- Sc2SeTe (R-3m): r2SCAN meta-GGA density 5.386 g/cm³, mean distance to the nearest neighbour 2.769 Å, lattice constant a 4.000 Å, lattice constant c 19.79 Å, mean distance from the Te site to its 6 nearest neighbours 3.000 Å
- Np₂Y (Cmmm): r2SCAN meta-GGA density 11.13 g/cm³, cohesive energy 4.11 eV/atom, states at Fermi level 1.378 per eV per atom
- SrLiSb (Pnma): optB86b-vdW density 4.45 g/cm³, energy above competing phases -86 meV/atom
- Cd₅MgSr (I4̄m2): r2SCAN meta-GGA density 6.739 g/cm³, mean distance to the nearest neighbour 2.959 Å, lattice constant a 7.584 Å, lattice constant c 5.776 Å, mean distance from the Cd site to its first shell of neighbours 3.156 Å
- a-Sb₁₇Te₄₇Se₃₆: r2SCAN+rVV10 density 5.463 g/cm³, Young's modulus 18.095 GPa, mean coordination 2.347, mean bond length 2.713 Å
- U2Cu4As5 (I4/mmm): r2SCAN meta-GGA density 9.32 g/cm³
- Co₆₇Fe₂₁Hf₁₂ metallic glass: r2SCAN meta-GGA (remark: a learned potential made the glass) density 9.781 g/cm³, mean coordination 12.6, mean bond length 2.600 Å, formation energy -0.014 eV/atom
- L12 Ni₃Fe: r2SCAN meta-GGA density 8.89 g/cm³, energy above competing phases -29 meV/atom, cohesive energy 4.77 eV/atom, states at Fermi level 0.60 per eV per atom
- Rh₂HgS₄ (Fd3̄m): r2SCAN meta-GGA density 6.67 g/cm³, energy above competing phases -26 meV/atom, cohesive energy 3.85 eV/atom
- InSbSe (Pm): optB86b-vdW density 5.24 g/cm³
- Nb₃AlO₆ (P6₃22): r2SCAN meta-GGA density 6.08 g/cm³, energy above competing phases 62 meV/atom, cohesive energy 6.70 eV/atom
- MoAl₇Ag₈O₁₆ (P3̄m1): r2SCAN meta-GGA density 6.40 g/cm³, energy above competing phases 113 meV/atom, cohesive energy 5.13 eV/atom
- cubic MoBaO₃, uniaxial [001] strain of -0.5%: r2SCAN meta-GGA density 7.101 g/cm³, mean distance to the nearest neighbour 2.183 Å, shortest distance from Ba to its first shell of neighbours 2.851 Å, longest distance from Ba to its first shell of neighbours 2.861 Å, mean transverse strain 0.173 %; vs experiment: unstrained MoBaO3 (perovskite type, Pm-3m): density = 7.079 g/cm³ (X-ray cell volume)
- a-Si₀.₉Ta₀.₁O₁.₀₂₅N₀.₆₈₃: a learned potential density 3.247 g/cm³, number density 76.380 atoms/nm³, mean coordination of the cations 4.097
- a-Si₀.₇₇Al₀.₂₃O₁.₁₉₁N₀.₄₆₃: r2SCAN+rVV10 (remark: a learned potential made the glass) density 2.698 g/cm³, Young's modulus 127.075 GPa, mean coordination of the cations 4.040, mean bond length 1.701 Å, formation energy -2.388 eV/atom
- C₆H₄Cl₂N₂NiS (Pmma): r2SCAN+rVV10 density 2.28 g/cm³
- amorphous 72.4In₂O₃–27.6SiO₂ (mol%): r2SCAN+rVV10 (remark: a learned potential made the glass) density 6.23 g/cm³
- double perovskite DyBa₂SbO₆: r2SCAN meta-GGA density 7.24 g/cm³, energy above competing phases -110 meV/atom; vs experiment: density = 7.259 g/cm³ (cubic)
- amorphous 62In₂O₃–38Al₂O₃ (mol%): r2SCAN+rVV10 (remark: a learned potential made the glass) density 5.60 g/cm³
- amorphous 62.8In₂O₃–14.2Ga₂O₃–23MgO (mol%): r2SCAN+rVV10 (remark: a learned potential made the glass) density 6.34 g/cm³
- Mg₅Cd₃S₄Se₄ (P3m1): r2SCAN meta-GGA density 3.687 g/cm³, mean distance to the nearest neighbour 2.518 Å, lattice constant a 4.159 Å, lattice constant c 27.15 Å, mean distance from the Mg site to its 4 nearest neighbours 2.524 Å
- Zn₂Ni₄CoSi₈ (R3̄m): r2SCAN meta-GGA density 5.49 g/cm³, energy above competing phases 37 meV/atom, cohesive energy 4.59 eV/atom, states at Fermi level 0.29 per eV per atom
- WO₃ (P4̄2₁c), ISPIN = 1: r2SCAN meta-GGA density 7.20 g/cm³, cohesive energy 6.43 eV/atom; vs experiment: WO3 (P21/c): density = 7.27 g/cm³, cohesive energy = 2439.8 kJ/mol (atomisation enthalpy at 298 K)
- Fe₄Mn₂Ge₂C (Fmmm): r2SCAN meta-GGA density 7.48 g/cm³, hydrostatic bulk modulus 138 GPa
- Pt₃Mn (I4/mmm): r2SCAN meta-GGA density 17.69 g/cm³, energy above competing phases 78 meV/atom, cohesive energy 5.50 eV/atom, states at Fermi level 1.07 per eV per atom
- CoAs (P63/mmc): r2SCAN+rVV10 density 8.30 g/cm³, cohesive energy 4.22 eV/atom, states at Fermi level 0.493 per eV per atom; vs experiment: CoAs (Pnma): density = 8.22 g/cm³ (300 K)
- Sc10Ge3Te3 (P-62m): r2SCAN meta-GGA density 5.11 g/cm³, energy above competing phases 56 meV/atom, cohesive energy 4.59 eV/atom, states at Fermi level 0.53 per eV per atom
- NbPt (Pnma): DFT (PBEsol) density 14.72 g/cm³, mean distance to the nearest neighbour 2.641 Å, lattice constant a 10.64 Å, lattice constant b 4.374 Å, lattice constant c 5.585 Å, mean distance from the Pt site to its first shell of neighbours 2.853 Å
- Zr₃Mg₄ (R3̄m): r2SCAN meta-GGA density 3.82 g/cm³, energy above competing phases 47 meV/atom, cohesive energy 3.39 eV/atom, states at Fermi level 0.74 per eV per atom
- FeTiO3F (Cc): r2SCAN+U density 4.36 g/cm³, energy above competing phases 18 meV/atom; vs experiment: FeTiO3F (rutile, P42/mnm): density = 4.39 g/cm³ (X-ray density, X-ray cell)
- Cd₅TiK (P1̄): r2SCAN meta-GGA density 6.58 g/cm³, energy above competing phases 61 meV/atom, cohesive energy 1.61 eV/atom, states at Fermi level 0.45 per eV per atom
- InZnHgLiSe₂S₂ (P1): r2SCAN+rVV10 density 5.30 g/cm³, energy above competing phases 34 meV/atom, cohesive energy 3.09 eV/atom